{"formula": "rutile-type silicon(IV) oxide", "xc": "DFT (PBEsol)", "volume of the unit cell [Å³]": 47.43, "number of formula units Z": 2}
{"formula": "Bi2OSe2", "sg": "P4/nmm", "xc": "r2SCAN+rVV10", "volume of the unit cell [Å³]": 238.6, "number of formula units Z": 2}
{"formula": "Y16Hf15SiO56", "sg": "R-3m", "xc": "r2SCAN meta-GGA", "volume of the unit cell (hexagonal axes) [Å³]": 3382, "number of atoms in the cell": 264}
{"formula": "BaAl2RuO6", "sg": "R32", "xc": "MACE-MPA-0 (machine-learned potential)", "volume of the unit cell (hexagonal axes) [Å³]": 345.1, "number of formula units Z": 3}
{"formula": "Pt2Ge", "sg": "P63/mmc", "xc": "r2SCAN meta-GGA", "volume of the unit cell (6 atoms) [Å³]": 94.29}
{"formula": "YRhNi2", "sg": "C2/m", "xc": "r2SCAN+rVV10", "volume of the unit cell [Å³]": 117.5, "number of atoms in the cell": 8, "volume per atom [Å³]": 14.69}
{"formula": "CsTa34S4", "sg": "P4/mmm", "xc": "r2SCAN meta-GGA", "volume of the unit cell [Å³]": 745.3, "number of formula units Z": 1}
{"formula": "CdGa4Sb4Se", "sg": "R3m", "xc": "HSE06 hybrid DFT", "volume of the unit cell (hexagonal axes) [Å³]": 867.4, "number of formula units Z": 3}